monoclinic KZnUTe₃ [P2₁/m, #11] by r²SCAN+rVV10 => field gradient Vzz (K) 0.92 ×10²¹ V/m², field gradient's asymmetry (K) 0.28, quadrupole coupling size (K) 1.33 MHz, highest NQR line (K) 0.676 MHz, field gradient Vzz (Zn) -1.76 ×10²¹ V/m², field gradient's asymmetry (Zn) 0.08
double perovskite Ca₂NiOsO₆ by r²SCAN+U => field gradient Vzz (Ca) -2.05 ×10²¹ V/m², field gradient's asymmetry (Ca) 0.12, quadrupole coupling size (Ca) 2.02 MHz, highest NQR line (Ca) 0.432 MHz, field gradient Vzz (Ni) 1.26 ×10²¹ V/m², field gradient's asymmetry (Ni) 0.64
AgAu14Bi [P4/mmm] by r2SCAN => field gradient Vzz (Ag) -1.15 ×10²¹ V/m², field gradient's asymmetry (Ag) 0.00, field gradient Vzz (Bi) 5.01 ×10²¹ V/m², field gradient's asymmetry (Bi) 0.00, quadrupole coupling size (Bi) 51.1 MHz, highest NQR line (Bi) 8.51 MHz
monoclinic ZnIn₃Sn [P2₁/c, #14] by r2SCAN => field gradient Vzz (Zn) -2.52 ×10²¹ V/m², field gradient's asymmetry (Zn) 0.09, quadrupole coupling size (Zn) 7.42 MHz, highest NQR line (Zn) 2.22 MHz, field gradient Vzz (Sn) -6.60 ×10²¹ V/m², field gradient's asymmetry (Sn) 0.10
SrAcVO4 [I4mm] by r²SCAN+U => field gradient Vzz (V) -4.85 ×10²¹ V/m², field gradient's asymmetry (V) 0.00, quadrupole coupling size (V) 6.09 MHz, highest NQR line (V) 1.31 MHz
Sc6As2P3Te [C2/m] by r2SCAN => field gradient Vzz (As) 0.21 ×10²¹ V/m², field gradient's asymmetry (As) 0.10, quadrupole coupling size (As) 1.54 MHz, highest NQR line (As) 0.772 MHz, field gradient Vzz (Te) 1.80 ×10²¹ V/m², field gradient's asymmetry (Te) 0.34
Ti6In2N [I4/mmm] by r2SCAN => field gradient Vzz (In) -0.02 ×10²¹ V/m², field gradient Vzz (N) -0.36 ×10²¹ V/m², field gradient's asymmetry (N) 0.00, quadrupole coupling size (N) 0.178 MHz, highest NQR line (N) 0.134 MHz
CuInHfTe2Se [Cmcm] by r²SCAN+rVV10 => field gradient Vzz (Te) 8.51 ×10²¹ V/m², field gradient's asymmetry (Te) 0.25, field gradient Vzz (Se) -3.65 ×10²¹ V/m², field gradient's asymmetry (Se) 0.74
monoclinic Rb₂Ce₂MgS₆ [C2/m, #12] by r²SCAN+rVV10 => field gradient Vzz (Mg) -0.44 ×10²¹ V/m², field gradient's asymmetry (Mg) 0.51, quadrupole coupling size (Mg) 2.10 MHz, highest NQR line (Mg) 0.602 MHz
AuSn3As [C2/m] by r²SCAN+rVV10 => field gradient Vzz (As) 5.45 ×10²¹ V/m², field gradient's asymmetry (As) 0.96, quadrupole coupling size (As) 40.9 MHz, highest NQR line (As) 23.4 MHz
SrCa2Pd2 [C2/c] by r2SCAN => field gradient Vzz (Sr) 5.76 ×10²¹ V/m², field gradient's asymmetry (Sr) 0.20, quadrupole coupling size (Sr) 42.5 MHz, highest NQR line (Sr) 7.06 MHz, field gradient Vzz (Ca) 3.22 ×10²¹ V/m², field gradient's asymmetry (Ca) 0.79
tetragonal Sr₂CaAg₄Zn₃ [P4̄m2, #115] by r2SCAN => field gradient Vzz (Sr) 2.05 ×10²¹ V/m², field gradient's asymmetry (Sr) 0.51, quadrupole coupling size (Sr) 15.1 MHz, highest NQR line (Sr) 2.46 MHz, field gradient Vzz (Ca) 1.48 ×10²¹ V/m², field gradient's asymmetry (Ca) 0.00
Ti2Fe2RuIrAl2 [P-4m2] by r2SCAN => field gradient Vzz (Ru) 2.96 ×10²¹ V/m²
YAg8In3 [P3m1] by r2SCAN => field gradient Vzz (Y) -1.76 ×10²¹ V/m², field gradient's asymmetry (Y) 0.00
trigonal KCdPuBr₆ [P3̄1c, #163] by r²SCAN+U => field gradient Vzz (Br) -13.0 ×10²¹ V/m², field gradient's asymmetry (Br) 0.55, quadrupole coupling size (Br) 97.3 MHz, highest NQR line (Br) 51.0 MHz
tetragonal AgMg₂SnSe₄ [I4̄2m, #121] by r²SCAN+rVV10 => field gradient Vzz (Ag) -0.32 ×10²¹ V/m², field gradient's asymmetry (Ag) 0.00, field gradient Vzz (Mg) 0.36 ×10²¹ V/m², field gradient's asymmetry (Mg) 0.00, quadrupole coupling size (Mg) 1.73 MHz, highest NQR line (Mg) 0.518 MHz
tetragonal Sc₃Pt₁₂Al [P4/mmm, #123] by r2SCAN => field gradient Vzz (Al) -0.20 ×10²¹ V/m², field gradient's asymmetry (Al) 0.00, quadrupole coupling size (Al) 0.711 MHz, highest NQR line (Al) 0.213 MHz
monoclinic KSbOSe [Cc, #9] by r²SCAN+rVV10 => field gradient Vzz (K) 0.78 ×10²¹ V/m², field gradient's asymmetry (K) 0.69, quadrupole coupling size (K) 1.14 MHz, highest NQR line (K) 0.611 MHz, field gradient Vzz (Sb) -31.5 ×10²¹ V/m², field gradient's asymmetry (Sb) 0.34
orthorhombic Bi₂CuAlS₅ [Cmc2₁, #36] by r2SCAN => field gradient Vzz (Cu) 8.93 ×10²¹ V/m², field gradient's asymmetry (Cu) 0.15, quadrupole coupling size (Cu) 47.5 MHz, highest NQR line (Cu) 23.8 MHz, field gradient Vzz (Al) -1.05 ×10²¹ V/m², field gradient's asymmetry (Al) 0.90
tetragonal NiPdPtAu [P4mm, #99] by r2SCAN => field gradient Vzz (Ni) 0.61 ×10²¹ V/m², field gradient's asymmetry (Ni) 0.00, quadrupole coupling size (Ni) 2.38 MHz, highest NQR line (Ni) 1.19 MHz, field gradient Vzz (Pd) 0.23 ×10²¹ V/m², field gradient's asymmetry (Pd) 0.00
tetragonal Sr₂Pt₄GeAs₃ [P4̄m2, #115] by r2SCAN => field gradient Vzz (Sr) -0.74 ×10²¹ V/m², field gradient's asymmetry (Sr) 0.81, quadrupole coupling size (Sr) 5.43 MHz, highest NQR line (Sr) 0.855 MHz, field gradient Vzz (Ge) -8.80 ×10²¹ V/m², field gradient's asymmetry (Ge) 0.00
PbSc2S4 [Pnma] by r2SCAN => field gradient Vzz (Pb) 2.28 ×10²¹ V/m², field gradient's asymmetry (Pb) 0.20
Ti4VB6 [Cmmm] by r2SCAN => field gradient Vzz (V) -3.55 ×10²¹ V/m², field gradient's asymmetry (V) 0.80, quadrupole coupling size (V) 4.46 MHz, highest NQR line (V) 0.890 MHz
tetragonal Ba₂Sr₄Sb₃O₂ [I4/mmm, #139] by r²SCAN+rVV10 => field gradient Vzz (Ba) -10.2 ×10²¹ V/m², field gradient's asymmetry (Ba) 0.00, quadrupole coupling size (Ba) 58.2 MHz, highest NQR line (Ba) 29.1 MHz, field gradient Vzz (Sr) -7.85 ×10²¹ V/m², field gradient's asymmetry (Sr) 0.24